DFT results

We ran DFT (r2SCAN) on amorphous Cu58Mo42 (remark: a learned potential made the glass; the alloy has partly unmixed; some cells are partly ordered) and found that its harmonic heat capacity (500 K) is 0.316 J/(g K) and its harmonic heat capacity (600 K) is 0.318 J/(g K).

When amorphous Al46La36Hf18 oxide is calculated with r²SCAN+rVV10 (remark: a learned potential made the glass), the harmonic heat capacity (100 K) is 0.165 J/(g K), the harmonic heat capacity (150 K) is 0.247 J/(g K), the harmonic heat capacity (200 K) is 0.311 J/(g K), the harmonic heat capacity (250 K) is 0.361 J/(g K), the harmonic heat capacity (300 K) is 0.398 J/(g K) and the harmonic heat capacity (400 K) is 0.446 J/(g K).

We ran r²SCAN+rVV10 on amorphous Al52Hf48 oxide (remark: a learned potential made the glass) and found that its harmonic heat capacity (100 K) is 0.134 J/(g K), its harmonic heat capacity (150 K) is 0.214 J/(g K), its harmonic heat capacity (200 K) is 0.282 J/(g K), its harmonic heat capacity (250 K) is 0.335 J/(g K), its harmonic heat capacity (300 K) is 0.376 J/(g K) and its harmonic heat capacity (400 K) is 0.431 J/(g K).

We ran r²SCAN+rVV10 on a-SiAlCaOx (Si:Al:Ca = 41:38:21) (remark: a learned potential made the glass) and found that its harmonic heat capacity (500 K) is 0.954 J/(g K) and its harmonic heat capacity (600 K) is 1.01 J/(g K).

We ran r²SCAN+rVV10 on a-SiBC (atomic ratio Si:B:C = 62:30:8, density 2.505 g/cm³) (remark: a learned potential made the glass) and found that its harmonic heat capacity (500 K) is 0.999 J/(g K) and its harmonic heat capacity (600 K) is 1.04 J/(g K).

We ran r²SCAN+rVV10 on a-Si-Ca-O-N (cation ratio Si:Ca = 94:6, N/(N+O) = 0.27) (remark: a learned potential made the glass; the cells have voids) and found that its harmonic heat capacity (500 K) is 0.957 J/(g K) and its harmonic heat capacity (600 K) is 1.02 J/(g K).

We ran r²SCAN+rVV10 on a-In-Zn-Sn-O (cation ratio In:Zn:Sn = 36:36:28) (remark: a learned potential made the glass) and found that its harmonic heat capacity (500 K) is 0.459 J/(g K) and its harmonic heat capacity (600 K) is 0.472 J/(g K).

When amorphous tantalum titanium oxide (Ti/(Ta+Ti) = 0.18) is calculated with r²SCAN+rVV10 (remark: a learned potential made the glass), the harmonic heat capacity (100 K) is 0.136 J/(g K), the harmonic heat capacity (150 K) is 0.200 J/(g K), the harmonic heat capacity (200 K) is 0.251 J/(g K), the harmonic heat capacity (250 K) is 0.289 J/(g K), the harmonic heat capacity (300 K) is 0.319 J/(g K) and the harmonic heat capacity (400 K) is 0.358 J/(g K).

When amorphous Co82B12Ta6 is calculated with DFT (r2SCAN) (remark: a learned potential made the glass), the harmonic heat capacity (100 K) is 0.209 J/(g K), the harmonic heat capacity (150 K) is 0.284 J/(g K), the harmonic heat capacity (200 K) is 0.326 J/(g K), the harmonic heat capacity (250 K) is 0.351 J/(g K), the harmonic heat capacity (300 K) is 0.367 J/(g K) and the harmonic heat capacity (400 K) is 0.385 J/(g K).

When a-Sn–Te–S (7 at.% Sn, 62 at.% Te and 31 at.% S) is calculated with r²SCAN+rVV10 (remark: a learned potential made the glass), the harmonic heat capacity (500 K) is 0.252 J/(g K) and the harmonic heat capacity (600 K) is 0.253 J/(g K).

When amorphous Sn-doped In2O3 (10 cation % Sn) is calculated with r²SCAN+rVV10 (remark: a learned potential made the glass), the harmonic heat capacity (500 K) is 0.414 J/(g K) and the harmonic heat capacity (600 K) is 0.426 J/(g K).

When Fe–Co–Mo–Ta metallic glass (42 at.% Fe, 31 at.% Co, 15 at.% Mo and 12 at.% Ta) is calculated with DFT (r2SCAN) (remark: a learned potential made the glass; some cells are partly ordered), the harmonic heat capacity (500 K) is 0.310 J/(g K) and the harmonic heat capacity (600 K) is 0.313 J/(g K).

When a-SiLaOx (Si:La = 73:27) is calculated with r²SCAN+rVV10 (remark: a learned potential made the glass), the harmonic heat capacity (500 K) is 0.663 J/(g K) and the harmonic heat capacity (600 K) is 0.700 J/(g K).

When amorphous Zr37La31Al25Si7 oxide is calculated with r²SCAN+rVV10 (remark: a learned potential made the glass), the harmonic heat capacity (500 K) is 0.531 J/(g K) and the harmonic heat capacity (600 K) is 0.550 J/(g K).

When Co–B metallic glass (83 at.% Co and 17 at.% B) is calculated with DFT (r2SCAN) (remark: a learned potential made the glass; some cells are partly ordered), the harmonic heat capacity (500 K) is 0.466 J/(g K) and the harmonic heat capacity (600 K) is 0.473 J/(g K).

We ran DFT (r2SCAN) on Fe–Hf–Co–B metallic glass (67 at.% Fe, 13 at.% Hf, 10 at.% Co and 10 at.% B) (remark: a learned potential made the glass) and found that its harmonic heat capacity (500 K) is 0.354 J/(g K) and its harmonic heat capacity (600 K) is 0.358 J/(g K).

When amorphous Zr41Be23Ti14Cu12Ni10 is calculated with DFT (r2SCAN) (remark: a learned potential made the glass), the harmonic heat capacity (500 K) is 0.400 J/(g K) and the harmonic heat capacity (600 K) is 0.405 J/(g K).

When a-LaZrOx (La:Zr = 71:29) is calculated with r²SCAN+rVV10 (remark: a learned potential made the glass), the harmonic heat capacity (500 K) is 0.405 J/(g K) and the harmonic heat capacity (600 K) is 0.413 J/(g K).

When amorphous Si57K30P13 oxide is calculated with r²SCAN+rVV10 (remark: a learned potential made the glass), the harmonic heat capacity (100 K) is 0.325 J/(g K), the harmonic heat capacity (150 K) is 0.459 J/(g K), the harmonic heat capacity (200 K) is 0.566 J/(g K), the harmonic heat capacity (250 K) is 0.655 J/(g K), the harmonic heat capacity (300 K) is 0.729 J/(g K) and the harmonic heat capacity (400 K) is 0.841 J/(g K).

We ran r²SCAN+rVV10 on a-Ge–As–Se (28 at.% Ge, 41 at.% As and 31 at.% Se) (remark: a learned potential made the glass) and found that its harmonic heat capacity (500 K) is 0.323 J/(g K) and its harmonic heat capacity (600 K) is 0.325 J/(g K).

We ran r²SCAN+rVV10 on amorphous aluminum zirconium tantalum oxide (Zr/(Al+Zr+Ta) = 0.13, Ta/(Al+Zr+Ta) = 0.05) (remark: a learned potential made the glass) and found that its harmonic heat capacity (100 K) is 0.189 J/(g K), its harmonic heat capacity (150 K) is 0.329 J/(g K), its harmonic heat capacity (200 K) is 0.451 J/(g K), its harmonic heat capacity (250 K) is 0.550 J/(g K), its harmonic heat capacity (300 K) is 0.628 J/(g K) and its harmonic heat capacity (400 K) is 0.734 J/(g K).

When W–Ta–B metallic glass (50 at.% W, 24 at.% Ta and 26 at.% B) is calculated with DFT (r2SCAN) (remark: a learned potential made the glass), the harmonic heat capacity (500 K) is 0.170 J/(g K) and the harmonic heat capacity (600 K) is 0.173 J/(g K).

We ran DFT (r2SCAN) on Co–Ta–B metallic glass (77 at.% Co, 12 at.% Ta and 11 at.% B) (remark: a learned potential made the glass) and found that its harmonic heat capacity (100 K) is 0.189 J/(g K), its harmonic heat capacity (150 K) is 0.255 J/(g K), its harmonic heat capacity (200 K) is 0.292 J/(g K), its harmonic heat capacity (250 K) is 0.313 J/(g K), its harmonic heat capacity (300 K) is 0.327 J/(g K) and its harmonic heat capacity (400 K) is 0.342 J/(g K).

We ran r²SCAN+rVV10 on a-SiAlPYOx (Si:Al:P:Y = 66:12:12:10) (remark: a learned potential made the glass) and found that its harmonic heat capacity (100 K) is 0.252 J/(g K), its harmonic heat capacity (150 K) is 0.392 J/(g K), its harmonic heat capacity (200 K) is 0.508 J/(g K), its harmonic heat capacity (250 K) is 0.604 J/(g K), its harmonic heat capacity (300 K) is 0.684 J/(g K) and its harmonic heat capacity (400 K) is 0.806 J/(g K).

When a-In–Ge–Se (12 at.% In, 23 at.% Ge and 65 at.% Se) is calculated with r²SCAN+rVV10 (remark: a learned potential made the glass), the harmonic heat capacity (100 K) is 0.209 J/(g K), the harmonic heat capacity (150 K) is 0.250 J/(g K), the harmonic heat capacity (200 K) is 0.271 J/(g K), the harmonic heat capacity (250 K) is 0.282 J/(g K), the harmonic heat capacity (300 K) is 0.289 J/(g K) and the harmonic heat capacity (400 K) is 0.295 J/(g K).

We ran r²SCAN+rVV10 on a-Ge–As–Te–Se (12 at.% Ge, 15 at.% As, 10 at.% Te and 63 at.% Se) (remark: a learned potential made the glass) and found that its harmonic heat capacity (500 K) is 0.297 J/(g K) and its harmonic heat capacity (600 K) is 0.299 J/(g K).

When a-Hf-Si-O-N (cation ratio Hf:Si = 87:13, N/(N+O) = 0.07) is calculated with r²SCAN+rVV10 (remark: a learned potential made the glass), the harmonic heat capacity (100 K) is 0.118 J/(g K), the harmonic heat capacity (150 K) is 0.176 J/(g K), the harmonic heat capacity (200 K) is 0.222 J/(g K), the harmonic heat capacity (250 K) is 0.257 J/(g K), the harmonic heat capacity (300 K) is 0.283 J/(g K) and the harmonic heat capacity (400 K) is 0.318 J/(g K).

When a-TiNbBiSiOx (Ti:Nb:Bi:Si = 58:23:14:5) is calculated with r²SCAN+rVV10 (remark: a learned potential made the glass), the harmonic heat capacity (100 K) is 0.198 J/(g K), the harmonic heat capacity (150 K) is 0.305 J/(g K), the harmonic heat capacity (200 K) is 0.389 J/(g K), the harmonic heat capacity (250 K) is 0.452 J/(g K), the harmonic heat capacity (300 K) is 0.499 J/(g K) and the harmonic heat capacity (400 K) is 0.560 J/(g K).

We ran r²SCAN+rVV10 on amorphous P10Se80Te10 (remark: a learned potential made the glass) and found that its harmonic heat capacity (500 K) is 0.309 J/(g K) and its harmonic heat capacity (600 K) is 0.311 J/(g K).

We ran r²SCAN+rVV10 on a-Ge–As–Sb–Se (26 at.% Ge, 17 at.% As, 13 at.% Sb and 44 at.% Se) (remark: a learned potential made the glass) and found that its harmonic heat capacity (100 K) is 0.212 J/(g K), its harmonic heat capacity (150 K) is 0.253 J/(g K), its harmonic heat capacity (200 K) is 0.272 J/(g K), its harmonic heat capacity (250 K) is 0.283 J/(g K), its harmonic heat capacity (300 K) is 0.289 J/(g K) and its harmonic heat capacity (400 K) is 0.295 J/(g K).

When amorphous Al53Hf36Si11 oxide is calculated with r²SCAN+rVV10 (remark: a learned potential made the glass), the harmonic heat capacity (500 K) is 0.529 J/(g K) and the harmonic heat capacity (600 K) is 0.554 J/(g K).

We ran DFT (r2SCAN) on CuNbNiTiZr metallic glass (atomic ratio Cu:Nb:Ni:Ti:Zr = 50:12.5:12.5:12.5:12.5) (remark: a learned potential made the glass) and found that its harmonic heat capacity (100 K) is 0.233 J/(g K), its harmonic heat capacity (150 K) is 0.294 J/(g K), its harmonic heat capacity (200 K) is 0.322 J/(g K), its harmonic heat capacity (250 K) is 0.337 J/(g K), its harmonic heat capacity (300 K) is 0.345 J/(g K) and its harmonic heat capacity (400 K) is 0.354 J/(g K).